Calculated properties

MnTi5Te10 (space group No. 2)
functional: r2SCAN+rVV10
energy above hull: 6 meV/atom
cohesive energy: 4.13 eV/atom
states at Fermi level: 0.51 per eV per atom
unenhanced Sommerfeld coefficient: 19.0 mJ/(mol K²)
density: 6.19 g/cm³
formation energy with spin-orbit coupling: -0.803 eV/atom

Cr4GeSe8 (space group No. 166)
functional: DFT (r2SCAN)
energy above hull: 88 meV/atom
cohesive energy: 3.55 eV/atom
states at Fermi level: 0.43 per eV per atom
unenhanced Sommerfeld coefficient: 13.1 mJ/(mol K²)
density: 5.30 g/cm³

La2Rh3In5 (space group No. 36)
functional: DFT (r2SCAN)
energy above hull: 40 meV/atom
cohesive energy: 4.30 eV/atom
states at Fermi level: 0.56 per eV per atom
unenhanced Sommerfeld coefficient: 13.3 mJ/(mol K²)
density: 8.65 g/cm³

CaFeAl4 (space group No. 51)
functional: DFT (r2SCAN)
energy above hull: 49 meV/atom
cohesive energy: 3.78 eV/atom
states at Fermi level: 0.29 per eV per atom
unenhanced Sommerfeld coefficient: 4.14 mJ/(mol K²)
density: 3.17 g/cm³

MnCo8 (space group No. 139)
functional: DFT (r2SCAN)
energy above hull: 44 meV/atom
cohesive energy: 4.57 eV/atom
states at Fermi level: 0.59 per eV per atom
unenhanced Sommerfeld coefficient: 12.42 mJ/(mol K²)
density: 8.71 g/cm³

DyNiGa4 (space group No. 63)
functional: DFT (r2SCAN)
energy above hull: 0.0 meV/atom
states at Fermi level: 0.30 per eV per atom
unenhanced Sommerfeld coefficient: 4.20 mJ/(mol K²)
density: 8.29 g/cm³

Y3Mn2C6 (space group No. 176)
functional: DFT (r2SCAN)
energy above hull: 15 meV/atom
cohesive energy: 6.22 eV/atom
states at Fermi level: 0.19 per eV per atom
unenhanced Sommerfeld coefficient: 5.1 mJ/(mol K²)
density: 5.26 g/cm³

Sc5P4Se (space group I4/m)
functional: DFT (r2SCAN)
energy above hull: 4 meV/atom
cohesive energy: 5.40 eV/atom
states at Fermi level: 0.20 per eV per atom
unenhanced Sommerfeld coefficient: 4.7 mJ/(mol K²)
density: 3.72 g/cm³

NbFePd4 (space group No. 47)
functional: DFT (r2SCAN)
energy above hull: 62 meV/atom
cohesive energy: 4.86 eV/atom
states at Fermi level: 0.60 per eV per atom
unenhanced Sommerfeld coefficient: 8.52 mJ/(mol K²)
density: 10.65 g/cm³

CrGe2 (space group Pnma)
functional: DFT (r2SCAN)
energy above hull: 133 meV/atom
cohesive energy: 3.62 eV/atom
states at Fermi level: 0.32 per eV per atom
unenhanced Sommerfeld coefficient: 2.28 mJ/(mol K²)
density: 7.04 g/cm³

Sc4RhGa12 (space group No. 229)
functional: DFT (r2SCAN)
energy above hull: 7 meV/atom
cohesive energy: 3.85 eV/atom
states at Fermi level: 0.27 per eV per atom
unenhanced Sommerfeld coefficient: 10.7 mJ/(mol K²)
density: 6.47 g/cm³

ordered Hf0.5Ti0.5Ir (space group No. 63)
functional: DFT (r2SCAN)
energy above hull: 87 meV/atom
cohesive energy: 7.26 eV/atom
states at Fermi level: 0.60 per eV per atom
unenhanced Sommerfeld coefficient: 2.82 mJ/(mol K²)
density: 15.58 g/cm³
formation energy with spin-orbit coupling: -0.931 eV/atom

SrCa2Cu2Si2 (space group R-3m)
functional: DFT (r2SCAN)
energy above hull: 45 meV/atom
cohesive energy: 3.68 eV/atom
states at Fermi level: 0.32 per eV per atom
unenhanced Sommerfeld coefficient: 5.25 mJ/(mol K²)
density: 3.59 g/cm³

Hf2MoNi (space group No. 123)
functional: DFT (r2SCAN)
energy above hull: 80 meV/atom
cohesive energy: 6.00 eV/atom
states at Fermi level: 0.79 per eV per atom
unenhanced Sommerfeld coefficient: 7.40 mJ/(mol K²)
density: 12.48 g/cm³
formation energy with spin-orbit coupling: -0.250 eV/atom

BaPd5Sb3 (space group Cmcm)
functional: DFT (r2SCAN)
energy above hull: 0.0 meV/atom
cohesive energy: 4.05 eV/atom
states at Fermi level: 0.41 per eV per atom
unenhanced Sommerfeld coefficient: 8.73 mJ/(mol K²)
density: 8.79 g/cm³
formation energy with spin-orbit coupling: -0.686 eV/atom

Nb3N (space group Pnma)
functional: DFT (r2SCAN)
energy above hull: 76 meV/atom
cohesive energy: 6.73 eV/atom
states at Fermi level: 0.30 per eV per atom
unenhanced Sommerfeld coefficient: 2.80 mJ/(mol K²)
density: 8.04 g/cm³

BaZnP (space group No. 12)
functional: r2SCAN+rVV10
energy above hull: 96 meV/atom
cohesive energy: 3.34 eV/atom
states at Fermi level: 0.14 per eV per atom
unenhanced Sommerfeld coefficient: 0.99 mJ/(mol K²)
density: 4.75 g/cm³

Ni2Rh (space group P21/m)
functional: DFT (r2SCAN)
energy above hull: 24 meV/atom
cohesive energy: 4.89 eV/atom
states at Fermi level: 0.96 per eV per atom
unenhanced Sommerfeld coefficient: 6.78 mJ/(mol K²)
density: 10.29 g/cm³

Mg2Cu3Ga4 (space group No. 69)
functional: DFT (r2SCAN)
energy above hull: 41 meV/atom
cohesive energy: 3.09 eV/atom
states at Fermi level: 0.35 per eV per atom
unenhanced Sommerfeld coefficient: 7.38 mJ/(mol K²)
density: 6.22 g/cm³

RbMgInBi2 (space group No. 119)
functional: r2SCAN+rVV10
energy above hull: 0.0 meV/atom
cohesive energy: 2.51 eV/atom
states at Fermi level: 0.007 per eV per atom
unenhanced Sommerfeld coefficient: 0.080 mJ/(mol K²)
density: 6.24 g/cm³
formation energy with spin-orbit coupling: -0.418 eV/atom

La2HfFe9 (space group No. 166)
functional: DFT (r2SCAN)
energy above hull: 195 meV/atom
cohesive energy: 4.56 eV/atom
states at Fermi level: 0.77 per eV per atom
unenhanced Sommerfeld coefficient: 21.7 mJ/(mol K²)
density: 8.43 g/cm³
formation energy with spin-orbit coupling: 0.128 eV/atom

Au2InTe3 (space group No. 9)
functional: r2SCAN+rVV10
energy above hull: 71 meV/atom
cohesive energy: 3.11 eV/atom
states at Fermi level: 0.38 per eV per atom
unenhanced Sommerfeld coefficient: 5.34 mJ/(mol K²)
density: 7.83 g/cm³
formation energy with spin-orbit coupling: -0.138 eV/atom

Pr3Sn (space group Pm-3m)
functional: DFT (r2SCAN)
remark: 4f levels left out
energy above hull: 26 meV/atom
states at Fermi level: 1.24 per eV per atom
unenhanced Sommerfeld coefficient: 11.64 mJ/(mol K²)
density: 7.23 g/cm³
formation energy with spin-orbit coupling: -0.513 eV/atom

BaTeSe2 (space group C222)
functional: r2SCAN+rVV10
energy above hull: 117 meV/atom
cohesive energy: 3.66 eV/atom
states at Fermi level: 0.18 per eV per atom
unenhanced Sommerfeld coefficient: 1.68 mJ/(mol K²)
density: 4.94 g/cm³
formation energy with spin-orbit coupling: -1.127 eV/atom

SrCu6Al (space group No. 71)
functional: DFT (r2SCAN)
energy above hull: 68 meV/atom
cohesive energy: 3.66 eV/atom
states at Fermi level: 0.37 per eV per atom
unenhanced Sommerfeld coefficient: 7.04 mJ/(mol K²)
density: 6.31 g/cm³

Hf4Al3C6 (space group No. 194)
functional: DFT (r2SCAN)
energy above hull: 0.0 meV/atom
cohesive energy: 7.07 eV/atom
states at Fermi level: 0.06 per eV per atom
unenhanced Sommerfeld coefficient: 1.9 mJ/(mol K²)
density: 9.25 g/cm³
formation energy with spin-orbit coupling: -0.771 eV/atom

Pd2Si (space group No. 129)
functional: DFT (r2SCAN)
energy above hull: 62 meV/atom
cohesive energy: 4.91 eV/atom
states at Fermi level: 0.13 per eV per atom
unenhanced Sommerfeld coefficient: 0.90 mJ/(mol K²)
density: 9.14 g/cm³
measured: Pd2Si (Fe2P type, P-62m): density = 9.589 g/cm³ (X-ray density); Pd2Si (P-62m): Sommerfeld coefficient = 1.659 mJ/(mol K²) (low-temperature specific heat)

Tl3Mn2CrSe6 (space group No. 12)
functional: DFT (r2SCAN)
energy above hull: 12 meV/atom
cohesive energy: 3.30 eV/atom
states at Fermi level: 0.37 per eV per atom
unenhanced Sommerfeld coefficient: 10.4 mJ/(mol K²)
density: 7.27 g/cm³
formation energy with spin-orbit coupling: -0.653 eV/atom

Ag2Zn2Al (space group C2/c)
functional: DFT (r2SCAN)
energy above hull: 13 meV/atom
cohesive energy: 2.49 eV/atom
states at Fermi level: 0.22 per eV per atom
unenhanced Sommerfeld coefficient: 2.55 mJ/(mol K²)
density: 7.97 g/cm³

VNi7As2 (space group No. 139)
functional: DFT (r2SCAN)
energy above hull: 49 meV/atom
cohesive energy: 4.49 eV/atom
states at Fermi level: 0.62 per eV per atom
unenhanced Sommerfeld coefficient: 14.7 mJ/(mol K²)
density: 8.26 g/cm³

MgTi2Pt2CuZn2 (space group No. 115)
functional: DFT (r2SCAN)
energy above hull: 71 meV/atom
cohesive energy: 4.22 eV/atom
states at Fermi level: 0.54 per eV per atom
unenhanced Sommerfeld coefficient: 10.24 mJ/(mol K²)
density: 9.96 g/cm³
formation energy with spin-orbit coupling: -0.558 eV/atom

ordered Ba0.5Sr0.5Si2 (space group No. 20)
functional: DFT (r2SCAN)
energy above hull: 13 meV/atom
cohesive energy: 4.18 eV/atom
states at Fermi level: 0.05 per eV per atom
unenhanced Sommerfeld coefficient: 0.33 mJ/(mol K²)
density: 3.82 g/cm³